Simulation summary

monoclinic GaSbS₂ [P2/c, No. 13] by BEEF-vdW → unit cell volume (8 atoms) 180.8 Å³
monoclinic Sn₂CrTlSe₆ [C2/m, No. 12] by r2SCAN+rVV10 → unit cell volume 571.8 Å³, number of formula units Z 2, volume per atom 28.59 Å³
triclinic ReSi₂O₁₅P₃ [P1̄, No. 2] by DFT (r2SCAN) → unit cell volume (Z = 2) 562.4 Å³
monoclinic NbTaK₂Se₆ [Cm, No. 8] by r2SCAN+rVV10 → unit cell volume (20 atoms) 544.2 Å³
hexagonal ZnCu₃ [P6̄m2, No. 187] by rSCAN → unit cell volume 47.96 Å³, number of formula units Z 1
EuF3 [Pnma] by revPBE+D3 → unit cell volume (16 atoms) 211.4 Å³
corundum-type In₂S₃ by DFT (PBEsol) → unit cell volume (hexagonal axes, 30 atoms) 658.8 Å³, volume per atom 21.96 Å³
orthorhombic Zn₂MgSe₃ [Cmc2₁, No. 36] by DFT (PBEsol) → unit cell volume 566.4 Å³, number of atoms in the cell 24